| Compound | Space group | Case | Theory | Remark | Result | measured |
|---|---|---|---|---|---|---|
| RbNbOCl4 | C2, No. 5 | - | r2SCAN+rVV10 | - | mean electron effective mass 2.70 electron masses | - |
| Cu6Sn5(100) [C2/c] on a SnSe(111) [Cmcm] substrate | - | - | r2SCAN+rVV10 with HSE06 band edges | this method failed a lab check: a barrier's change between two metals on one substrate | electron barrier 0.14 eV; hole barrier 0.35 eV | - |
| InTlAl3Sb5 | Imm2 | - | r2SCAN | - | lowest optical phonon at the zone centre (negative if imaginary) 29.72 cm⁻¹ | - |
| ordered Mg0.5Zn0.5Ni2 | F-43m, No. 216 | - | r2SCAN | - | absorption of a small sphere in water (400 to 700 nm) 21 μm²/μm³; absorption of a small sphere in water (700 to 1350 nm) 4.7 μm²/μm³ | - |
| film of Ta2O5(111) [C2/c] on Ag2BaSnS4(001) [I222] | - | - | r2SCAN+rVV10 | - | work of separation 0.765 J/m²; shortest distance across 2.67 Å; interface dipole 0.203 eV | - |
| palladium magnesium fluoride (PdMgF6) | R-3, No. 148 | on the lattice of PdZnF6 | G0W0+BSE | - | energy of the lowest bright exciton 4.099 eV | - |
| intermetallic Dy4MgCo | F-43m, No. 216 | - | r2SCAN | - | shear modulus 21 GPa; Young's modulus 57 GPa | - |
| copper titanium oxide (Cu3TiO4) | P21/c, No. 14 | - | r2SCAN+U and HSE06 | - | highest polar longitudinal frequency 733 cm-1 | - |
| TiGeTe6 | C2/m, No. 12 | titanium monovacancy (V_Ti), in the growth that favours it most | r2SCAN+rVV10 with HSE06 band edges | further charges may be stable | formation energy with Fermi level at valence band top (charge -2) 1.67 eV; formation energy with Fermi level at valence band top (charge -4) 2.73 eV | - |
| CeMnSi | P4/nmm | - | r2SCAN | - | log moment slope with log volume 0.63; hydrostatic bulk modulus 61.2 GPa | - |
| intermetallic Ba2Au5Zn5 | Pmmm, No. 47 | - | r2SCAN | - | absorption of a small sphere in water (400 to 700 nm) 25 μm²/μm³; absorption of a small sphere in water (700 to 1350 nm) 3.6 μm²/μm³ | - |
| MgCoTeO6 | P-31c | - | r2SCAN+U | - | mean on site force constant (Mg) 109 N/m; mean on site force constant (Co) 522 N/m; mean on site force constant (Te) 687 N/m; mean on site force constant (O) 253 N/m | - |
| EuSi2 on Si(110), with segregated Sb | - | - | r2SCAN with HSE06 band edges | this method failed its lab check | electron barrier 0.27 eV; hole barrier 0.84 eV | - |
| lanthanum magnesium manganese hydride (LaMg2MnH8) | P-3m1, No. 164 | - | HSE06 | - | calculated band gap 2.1 eV | - |
| BaV6O11 | P63/mmc | - | rVV10 | - | formation energy -2.6 eV per atom | - |
| intermetallic Rb2EuMgBi2 | P-4m2, No. 115 | - | r2SCAN+U | - | Neel temperature 11 K; mean field temperature 26 K; Curie Weiss temperature -32 K | - |
| film of PtS(101) [P42/mmc] on SiO2(001) [P41212] | - | - | r2SCAN+rVV10 | - | shortest distance across 2.19 Å | - |
| cobalt aluminum silicide (Co6AlSi) | P4/mmm, No. 123 | - | r2SCAN with spin–orbit coupling | - | spin magnetisation 1.20 T | - |
| ordered CsFeSn0.125Ge1.875O6 | P1, No. 1 | - | r2SCAN+U | - | volume 18 Å³ per atom | - |
| ordered PbSnSeTe0.5S0.5 | Cm, No. 8 | +0.8% uniaxial strain along [010] | r2SCAN0 | - | calculated smallest direct gap 1.460 eV; energy relative to the unstrained cell 0.317 meV/atom; uniaxial stress, positive in tension 0.397 GPa | - |
| NiPd2Pt2 | R-3m | - | r2SCAN | - | field gradient Vzz (Ni) -1.07 ×10²¹ V/m²; field gradient's asymmetry (Ni) 0.00; quadrupole coupling size (Ni) 4.18 MHz; highest NQR line (Ni) 2.09 MHz; field gradient Vzz (Pd) -2.44 ×10²¹ V/m²; field gradient's asymmetry (Pd) 0.00 | - |
| lithium strontium manganese bromide (Li2SrMnBr6) | R3, No. 146 | - | r2SCAN+U+rVV10 | - | calculated least direct gap 4.54 eV | - |
| intermetallic La2Ag3In | Fmmm, No. 69 | - | r2SCAN | - | calculated band gap 0.0 eV | - |
| intermetallic SrCa6Mg6 | Immm, No. 71 | - | r2SCAN | - | reflectance (450 nm) 64 %; reflectance (550 nm) 72 %; reflectance (633 nm) 79 %; reflectance (650 nm) 80 % | - |
| tin selenide | I4/m, No. 87 | +1.6% biaxial strain in the (001) plane | HSE06 | - | calculated smallest direct gap 1.863 eV | unstrained SnSe (orthorhombic, Pnma): smallest direct gap = 1.2 eV (300 K) |
| SrFeBP2O8(OH)2 | C2/c, No. 15 | - | r2SCAN+U | - | energy above hull 0.0 meV/atom; density 3.48 g/cm³ | - |
| calcium tin phosphide (CaSn2P2) | R-3m, No. 166 | - | r2SCAN+rVV10 | - | shear modulus 37.6 GPa; Young's modulus 91.4 GPa; Poisson ratio 0.21; density 4.65 g/cm³; hydrostatic bulk modulus 51.0 GPa; universal anisotropy index 1.5 | - |
| intermetallic TiTa8 | I4/mmm, No. 139 | - | r2SCAN | - | mean Bader charge (Ti) 0.98 e; mean Bader charge (Ta) -0.12 e | - |
| intermetallic Sc2Zr4Ti | R3m, No. 160 | - | r2SCAN | - | volume 23 Å³ per atom | - |
| ordered Mg0.2Cd0.8Te | I-4m2, No. 119 | cadmium monovacancy (V_Cd), site 4e at 0 0 0.2 | HSE06 | further charges may be stable | transition level above valence band (+2/0) 0.33 eV; transition level below conduction band (+2/0) 1.53 eV; transition level above valence band (0/-2) 0.64 eV; transition level below conduction band (0/-2) 1.22 eV | - |
| AcRuPN | P4/nmm, No. 129 | - | r2SCAN | - | unscreened plasma energy of free electrons 3.77 eV; least unscreened plasma energy over polarisations 3.54 eV; lowest plasmon 1.02 eV; interband onset 1.03 eV; width of clear window above plasmon 0.02 eV; sunlight absorbed by an opaque piece 65 % | - |
| zirconium vanadium boride (ZrVB2) | Amm2, No. 38 | - | r2SCAN | - | interband ε2 (3 eV) 15; interband ε2 (5 eV) 10 | - |